DFT results

Q: What does DFT (r2SCAN) give for triclinic LaCu3Mn4O12 [P-1]?
A: The largest local moment is 3.28 μB, the magnetisation μ0M is 0.60 T, the absolute spin polarisation at the Fermi level is 100 % and the energy of the lowest non-ferromagnetic order relative to the ferromagnetic state is -8 meV per magnetic atom.

Q: What does DFT (r2SCAN) give for TiFeAs [F-43m]?
A: The largest local moment is 1.73 μB, the magnetisation μ0M is 0.25 T and the absolute spin polarisation at the Fermi level is 91 %.

Task: estimate the r2SCAN+U result for monoclinic Li5Co2F12 [C2] (remark: the magnetic order is undecided).
Answer: largest local moment 3.18 μB, magnetisation μ0M 0.28 T and energy of the lowest non-ferromagnetic order relative to the ferromagnetic state 0.0 meV per magnetic atom

Task: estimate the r2SCAN+U result for MnFeO3 [P-1].
Answer: largest local moment 3.88 μB and magnetisation μ0M 0.23 T

Task: estimate the DFT (PBE) result for rhombohedral EuHCl [R-3m].
Answer: largest local moment 6.55 μB, magnetisation μ0M 1.09 T, absolute spin polarisation at the Fermi level 100 % and energy of the lowest non-ferromagnetic order relative to the ferromagnetic state 0.0 meV per magnetic atom

Task: estimate the r2SCAN+U result for monoclinic Li2MnSiO4 [Pm].
Answer: largest local moment 4.00 μB, magnetisation μ0M 0.00 T and energy of the lowest non-ferromagnetic order relative to the ferromagnetic state -71 meV per magnetic atom

Q: What does r2SCAN+U give for monoclinic V5F12 [C2/m] (remark: the magnetic order is undecided)?
A: The largest local moment is 2.15 μB, the magnetisation μ0M is 0.70 T and the energy of the lowest non-ferromagnetic order relative to the ferromagnetic state is 1 meV per magnetic atom.

Task: estimate the r2SCAN+rVV10 result for Ba2CuF6 [Cmce].
Answer: largest local moment 0.76 μB, magnetisation μ0M 0.09 T and energy of the lowest non-ferromagnetic order relative to the ferromagnetic state 0.0 meV per magnetic atom

Q: What does DFT (r2SCAN) give for hexagonal Ti3Re4Si2 [P-6]?
A: The largest local moment is 0.09 μB, the magnetisation μ0M is 0.04 T, the absolute spin polarisation at the Fermi level is 8 % and the energy of the lowest non-ferromagnetic order relative to the ferromagnetic state is 0.0 meV per magnetic atom.

Task: estimate the DFT (r2SCAN) result for orthorhombic Eu4NiPt3 [Pmm2].
Answer: largest local moment 6.75 μB, magnetisation μ0M 1.67 T and absolute spin polarisation at the Fermi level 85 %

Task: estimate the DFT (r2SCAN) result for tetragonal FeNiPd2 [I4/mmm].
Answer: largest local moment 3.41 μB, magnetisation μ0M 1.03 T, absolute spin polarisation at the Fermi level 73 % and energy of the lowest non-ferromagnetic order relative to the ferromagnetic state 34 meV per magnetic atom

Q: What does r2SCAN+U give for monoclinic Na2Ni3O6 [C2/m]?
A: The largest local moment is 1.66 μB, the magnetisation μ0M is 0.00 T and the energy of the lowest non-ferromagnetic order relative to the ferromagnetic state is -5 meV per magnetic atom.

Task: estimate the DFT (r2SCAN) result for L12 PdPt3.
Answer: largest local moment 0.37 μB, magnetisation μ0M 0.23 T and absolute spin polarisation at the Fermi level 32 %

Task: estimate the DFT (r2SCAN) result for tetragonal PaRh2B2C [I4/mmm].
Answer: largest local moment 0.50 μB, magnetisation μ0M 0.11 T, absolute spin polarisation at the Fermi level 44 % and energy of the lowest non-ferromagnetic order relative to the ferromagnetic state 19.6 meV per magnetic atom

Task: estimate the r2SCAN+U result for yavapaiite-type KTi(SO4)2 (remark: the magnetic order is undecided).
Answer: largest local moment 0.73 μB, magnetisation μ0M 0.00 T and energy of the lowest non-ferromagnetic order relative to the ferromagnetic state 0.0 meV per magnetic atom

Task: estimate the DFT (r2SCAN) result for tetragonal LaIrSe [P4/nmm] (remark: the magnetic order is undecided).
Answer: largest local moment 0.79 μB, magnetisation μ0M 0.13 T, absolute spin polarisation at the Fermi level 45 % and energy of the lowest non-ferromagnetic order relative to the ferromagnetic state -0.1 meV per magnetic atom